First-principles data

NbMn₂Fe (P4/mmm), on the lattice of NbRu2Fe by DFT (PBEsol) (remark: doubtful) → spin-orbit-induced magnetic anisotropy energy (positive for an easy axis) -0.005 meV/atom